Computed values

Calculations on Te0.68Si0.25Sb0.07 glass with r2SCAN+rVV10 (remark: a learned potential made the glass) yield a volumetric mass density of 4.720 g/cm³, a modulus of elasticity in tension of 16.989 GPa, an average CN of 2.623, an average bond length of 2.613 Å and a formation energy relative to the pure elements of 0.022 eV/atom.

Calculations on the Br_S defect in cubic BiIrS in P213 (under the most favorable growth conditions for the defect) with r2SCAN with HSE06 band edges (remark: further charges may be stable) yield a midgap formation energy of 1.48 eV.

Calculations on K3CuMg2F9 in C2/m with r2SCAN yield a density of states effective mass for electrons of 16 m0, an effective density of states in the conduction band at 300 K of 1.6e+21 per cm³, an energy offset of the next same-spin conduction band of 4.07 eV, a mh* of 13 m0, a mh* (DOS) of 12 m0 and a VB effective density of states at 300 K of 1.1e+21 per cm³.

Calculations on tetragonal ordered Na0.5Li0.5TlCl4 in I-4 with r2SCAN+rVV10 yield a mean net atomic charge of Na from Bader analysis of 0.89 e, a mean net atomic charge of Li from Bader analysis of 0.93 e, a mean net atomic charge of Tl from Bader analysis of 1.37 e and a mean net atomic charge of Cl from Bader analysis of -0.57 e.

Calculations on triclinic C20H12N2O2 in P-1 with r2SCAN+rVV10 yield a second-order elastic constant C24 of 0.0 GPa, a second-order elastic constant C25 of 0.5 GPa, a second-order elastic constant C26 of 15.0 GPa, a second-order elastic constant C34 of 6.4 GPa, a second-order elastic constant C35 of -8.3 GPa and a second-order elastic constant C36 of -3.8 GPa.

With r2SCAN with hybrid band edges, we obtain for the Y2O3/Ga2AsP interface (remark: a learned potential made the glass; this method failed its lab check) a CBO (Y2O3 relative to Ga2AsP) of 1.359 eV and a VBO (barrier for holes) of 2.289 eV.

With r2SCAN+rVV10, we obtain for orthorhombic KCeAuS3 in Cmcm a me* along a of 17 m0.

With PBEsol, we obtain for NaLaZr2O6 in R3 a CBM effective mass of 1.96 m0.

With r2SCAN, we obtain for hexagonal ZrMnGe in P-62m a volume of 17.2 A^3/atom.

Calculations on orthorhombic Rb2NiCrSe4 in Fddd with HSE06 yield a calculated Eg (direct) of 1.46 eV.

With LDA, we obtain for trigonal HfVInC in P-3m1 (remark: doubtful: it includes the strain energy of another functional's geometry) an E_f of -0.56 eV/atom.

Calculations on Se on As's site in Ba3Al3As5 in R-3c (site 18e at 0.63 0 0.25, in the growth that favours it most) with r2SCAN+rVV10 with HSE06 band edges yield a midgap formation energy of 0.71 eV.